DFT results

| Crystal | Symmetry | System | Functional | Remark | Result |
|---|---|---|---|---|---|
| Mg₃O(CO₃)₂ | I4̄2m | - | r2SCAN | - | average atomic basin volume of magnesium from Bader analysis 4.8 Å³; average atomic basin volume of carbon from Bader analysis 3.3 Å³; average atomic basin volume of oxygen from Bader analysis 16.3 Å³ |
| Pr₂O₂(CO₃) | Cmcm | - | r²SCAN shifted to the HSE06 gap | 4f levels left out | direct absorption onset at α = 1 μm⁻¹ 5.88 eV; theoretical excess of the optical onset over the energy gap 0.42 eV; direct absorption onset at α = 10 μm⁻¹ 6.64 eV; direct optical absorption coefficient α at λ = 589 nm 0.00 per μm; ideal solar cell efficiency for a 0.5 μm thick absorber with direct absorption only 0.0 % |
| Al₂SeO₆ | Pnnm | holes | HSE06 + spin-orbit coupling | - | maximum power factor divided by relaxation time at room temperature 6.4 ×10¹⁰ W/(m K² s); maximum power factor divided by relaxation time at 600 K 16 ×10¹⁰ W/(m K² s); maximum power factor divided by relaxation time at 900 K 24 ×10¹⁰ W/(m K² s) |
| HfAgZn₂ | Cmcm | - | r2SCAN | - | Hf 5d partial density of states at the Fermi level per eV per Hf atom 1.36; Ag 4d partial density of states at the Fermi level per eV per Ag atom 0.064; Zn 3d partial density of states at the Fermi level per eV per Zn atom 0.016 |